Computed values

Task: estimate the r2SCAN+rVV10 result for Cs2Sr2USe6 [C2/m].
Answer: band centre from the valence band top (filled shells, Se 4p) -1.25 eV

Task: estimate the r2SCAN+rVV10 result for AgInI4 [I-4].
Answer: band centre from the valence band top (filled shells, I 5p) -1.74 eV

Task: estimate the r2SCAN+rVV10 result for BaMgGeS4 [Fdd2].
Answer: band centre from the valence band top (filled shells, S 3p) -1.43 eV

Task: estimate the r2SCAN+rVV10 result for Ba3GdTiS6 [R-3c].
Answer: band centre from the valence band top (filled shells, Ti 3d) -2.70 eV, electrons per atom (filled shells, S 3p) 5.1 and band centre from the valence band top (filled shells, S 3p) -3.04 eV

Task: estimate the r2SCAN+rVV10 result for AgIn5Se8 [P-42m].
Answer: band centre from the valence band top (filled shells, Se 4p) -2.71 eV

Q: What does r2SCAN+rVV10 give for K2CeI4Br2 [C2/m]?
A: The band centre from the valence band top (filled shells, I 5p) is -1.23 eV, the electrons per atom (filled shells, Br 4p) is 5.4 and the band centre from the valence band top (filled shells, Br 4p) is -1.85 eV.

Task: estimate the r2SCAN+rVV10 result for TlPdH2Cl8 [P-1].
Answer: band centre from the valence band top (filled shells, H 1s) -5.98 eV, electrons per atom (filled shells, Cl 3p) 5.3 and band centre from the valence band top (filled shells, Cl 3p) -2.51 eV

Task: estimate the r2SCAN+rVV10 result for Ag3SnCl7 [Cm].
Answer: band centre from the valence band top (filled shells, Cl 3p) -2.94 eV

Q: What does r2SCAN+rVV10 give for Bi3SCl7 [P3m1]?
A: The band centre from the valence band top (filled shells, Cl 3p) is -1.90 eV.

Task: estimate the r2SCAN+rVV10 result for Ac2SiBr2 [P-3m1].
Answer: band centre from the valence band top (filled shells, Br 4p) -4.02 eV

Q: What does r2SCAN+rVV10 give for InICl2 [P-1]?
A: The band centre from the valence band top (filled shells, Cl 3p) is -2.17 eV.

Q: What does r2SCAN+U+rVV10 give for Mn2TeI8 [C2/m]?
A: The band centre from the valence band top (filled shells, I 5p) is -1.73 eV.

Task: estimate the r2SCAN+rVV10 result for AgPaI6 [C2/m].
Answer: band centre from the valence band top (filled shells, I 5p) -2.14 eV

Task: estimate the r2SCAN+rVV10 result for Cs2AgScCl6 [Fm-3m].
Answer: band centre from the valence band top (filled shells, Cl 3p) -2.14 eV

Task: estimate the r2SCAN+rVV10 result for KNa2InCl4 [P2/m].
Answer: band centre from the valence band top (filled shells, Cl 3p) -2.54 eV

Task: estimate the r2SCAN+rVV10 result for BaLaCuTe2Se [Cmcm].
Answer: band centre from the valence band top (filled shells, Cu 3d) -1.75 eV, electrons per atom (filled shells, Te 5s) 1.8, band centre from the valence band top (filled shells, Te 5s) -10.36 eV, electrons per atom (filled shells, Te 5p) 4.9, band centre from the valence band top (filled shells, Te 5p) -1.97 eV and electrons per atom (filled shells, Se 4p) 4.9

Task: estimate the r2SCAN+rVV10 result for ordered GeSe0.75S0.25 [P-1].
Answer: band centre from the valence band top (filled shells, S 3p) -3.57 eV

Q: What does r2SCAN give for LiPaPd2As2 [P-3m1]?
A: The band centre from the valence band top (filled shells, As 4s) is -11.51 eV, the electrons per atom (filled shells, As 4p) is 3.6 and the band centre from the valence band top (filled shells, As 4p) is -3.65 eV.

Q: What does r2SCAN+rVV10 give for CsLiPaS3 [Cmcm]?
A: The band centre from the valence band top (filled shells, S 3p) is -3.41 eV.

Task: estimate the r2SCAN+rVV10 result for CsInTe2 [C2/c].
Answer: band centre from the valence band top (filled shells, Te 5s) -10.10 eV, electrons per atom (filled shells, Te 5p) 4.6 and band centre from the valence band top (filled shells, Te 5p) -1.33 eV

Q: What does r2SCAN give for Bi2MgMnS4Cl2 [C2/m]?
A: The band centre from the valence band top (filled shells, S 3p) is -3.03 eV, the electrons per atom (filled shells, Cl 3p) is 5.7 and the band centre from the valence band top (filled shells, Cl 3p) is -3.35 eV.

Q: What does r2SCAN+rVV10 give for Rb2InP [Amm2]?
A: The band centre from the valence band top (filled shells, P 3p) is -1.63 eV.

Q: What does r2SCAN+rVV10 give for Cs2CuScBr6 [Fm-3m]?
A: The band centre from the valence band top (filled shells, Br 4p) is -2.93 eV.

Q: What does r2SCAN+rVV10 give for Cs2Tl3Cl5 [C2/m]?
A: The band centre from the valence band top (filled shells, Cl 3p) is -1.64 eV.